Computed values

Compound & Symmetry & Method & Unit cell volume (hexagonal axes, 21 atoms) [Å³] & Volume per atom [Å³] \\
\hline
AsS3Tl3 & R3m, rhombohedral & PET-OMat-S (machine-learned potential) & 613.7 & 29.23 \\